DFT results

According to r2SCAN meta-GGA, AlInO₃ (Pnma) has a magnetic moment of 0.00 μB/formula unit.
At the r2SCAN meta-GGA level, CuNiO₄ (Imma) (remark: another spin order may be lower) shows a magnetic moment per formula unit of 1.00 μB.
At the r2SCAN meta-GGA level, Ir₃Os₁₂La₄As₄₉ (R3) shows a magnetic moment per formula unit of 0.00 μB.
According to r2SCAN meta-GGA, Ni₃Ta₃BP₂ (P-62m) has a total magnetic moment of 0.00 μB per formula unit.
According to r2SCAN meta-GGA, CdHfC₃N₆ (P-6c2) has a M_tot per f.u. of 0.00 μB.
At the r2SCAN meta-GGA level, Al₃RuTh₂ (P6₃/mmc) shows a net moment of 0.00 μB/formula unit.
At the HSE06 hybrid DFT level, MnNi₃O₄ (Cmmm) shows a net magnetic moment of 0.00 μB/formula unit.
At the r2SCAN meta-GGA level, Mn3GeN (Cmcm) shows a magnetic moment of 0.00 μB/formula unit.
According to r2SCAN meta-GGA, Ba₂S₃ (I4₁md) has a net moment per formula unit of 0.00 μB.
At the r2SCAN meta-GGA level, HfRuP (P4/nmm) shows a total spin moment of 0.00 μB/formula unit.
At the DFT-LDA level, Pt₆CrV (P4/mmm) shows a net moment of 3.81 μB/formula unit.
At the HSEsol level, Pt₂MnTa (Fmmm) (remark: another spin order may be lower) shows a magnetic moment of 3.4 μB per formula unit.